First-principles data

1. non-crystalline aluminum silicon boron oxide (Si/(Al+Si+B) = 0.22, B/(Al+Si+B) = 0.15): r2SCAN (remark: a learned potential made the glass) static dielectric constant ε0 6.401
2. non-crystalline zirconium tantalum silicon oxide (Ta/(Zr+Ta+Si) = 0.33, Si/(Zr+Ta+Si) = 0.31): r2SCAN (remark: a learned potential made the glass) static dielectric constant ε0 13.192
3. amorphous Si54B27Mg19 oxide: r2SCAN (remark: a learned potential made the glass) static dielectric constant ε0 4.57
4. amorphous Ti69Pb18Si13 oxide: r2SCAN (remark: a learned potential made the glass) static dielectric constant ε0 24.336
5. non-crystalline IGTO (Ga:Sn:In = 39:39:22): r2SCAN (remark: a learned potential made the glass) static dielectric constant ε0 13.8
6. non-crystalline SiAlON (22.5 at.% Si, 13.8 at.% Al, 59.9 at.% O and 3.8 at.% N): r2SCAN (remark: a learned potential made the glass) static dielectric constant ε0 5.308
7. amorphous Si52Y23Al18Ba7 oxynitride with 33% N: r2SCAN (remark: a learned potential made the glass) static dielectric constant ε0 10.571
8. non-crystalline indium silicon tin oxide (Si/(In+Si+Sn) = 0.13, Sn/(In+Si+Sn) = 0.12): r2SCAN (remark: a learned potential made the glass) static dielectric constant ε0 14.516
9. amorphous Si77Y18Ca5 oxynitride with 43% N: r2SCAN (remark: a learned potential made the glass) static dielectric constant ε0 8.51
10. non-crystalline hafnium aluminum zirconium oxide (Al/(Hf+Al+Zr) = 0.19, Zr/(Hf+Al+Zr) = 0.18): r2SCAN (remark: a learned potential made the glass) static dielectric constant ε0 20.108
11. non-crystalline SiN (atomic ratio Si:N = 66:34, 2.391 g/cm3): r2SCAN (remark: a learned potential made the glass) static dielectric constant ε0 12.492
12. non-crystalline hafnium strontium silicon zirconium oxide (Sr/(Hf+Sr+Si+Zr) = 0.24, Si/(Hf+Sr+Si+Zr) = 0.1, Zr/(Hf+Sr+Si+Zr) = 0.07): r2SCAN (remark: a learned potential made the glass) static dielectric constant ε0 15.018
13. non-crystalline Si-Ti-O (cation ratio Si:Ti = 77:23): r2SCAN (remark: a learned potential made the glass) static dielectric constant ε0 5.266
14. non-crystalline aluminum barium silicon calcium oxide (Ba/(Al+Ba+Si+Ca) = 0.24, Si/(Al+Ba+Si+Ca) = 0.17, Ca/(Al+Ba+Si+Ca) = 0.11): r2SCAN (remark: a learned potential made the glass) static dielectric constant ε0 9.211
15. non-crystalline SiBCaON (26.3 at.% Si, 8.7 at.% B, 2.6 at.% Ca, 50.5 at.% O and 11.9 at.% N): r2SCAN (remark: a learned potential made the glass) static dielectric constant ε0 5.40
16. amorphous Ga50Sn23Zn18Zr9 oxide: r2SCAN (remark: a learned potential made the glass) static dielectric constant ε0 14.169
17. non-crystalline SiAlON (27.4 at.% Si, 11.2 at.% Al, 41.2 at.% O and 20.3 at.% N): r2SCAN (remark: a learned potential made the glass) static dielectric constant ε0 6.461
18. non-crystalline SiBON (26.1 at.% Si, 14.7 at.% B, 29.6 at.% O and 29.6 at.% N): r2SCAN (remark: a learned potential made the glass) static dielectric constant ε0 5.36
19. non-crystalline ZrAlON (33.1 at.% Zr, 3.3 at.% Al, 49 at.% O and 14.6 at.% N): r2SCAN (remark: a learned potential made the glass) static dielectric constant ε0 25.116
20. non-crystalline AlLaON (23.5 at.% Al, 19.2 at.% La, 44.2 at.% O and 13.2 at.% N): r2SCAN (remark: a learned potential made the glass) static dielectric constant ε0 18.8
21. non-crystalline silicon boron oxide (B/(Si+B) = 0.43): r2SCAN (remark: a learned potential made the glass) static dielectric constant ε0 3.62
22. amorphous Ge18In10S64Te8: r2SCAN (remark: a learned potential made the glass) static dielectric constant ε0 10.543
23. non-crystalline aluminum yttrium zirconium lanthanum oxide (Y/(Al+Y+Zr+La) = 0.15, Zr/(Al+Y+Zr+La) = 0.13, La/(Al+Y+Zr+La) = 0.1): r2SCAN (remark: a learned potential made the glass) static dielectric constant ε0 12.988
24. amorphous Si54La40Sr6 oxide: r2SCAN (remark: a learned potential made the glass) static dielectric constant ε0 12.3